DFT results

Within MEAM (force field), Cr3FeCo4 (Pmm2) is found to have a volume of the conventional unit cell of 90.95 Å³ and a number of formula units Z of 1.
Within optB88-vdW, rhombohedral BaSrAuGe (R3m, no. 160) is found to have a volume of the unit cell (hexagonal axes, Z = 3) of 450.0 Å³.
Within r2SCAN+rVV10, monoclinic SrCa2SnS4 (P2/m, no. 10) is found to have a unit cell volume (8 atoms) of 195.8 Å³.
Within DFT-PBEsol, HfS2 (Pbca) is found to have a conventional cell volume of 455.3 Å³ and a number of formula units Z of 8.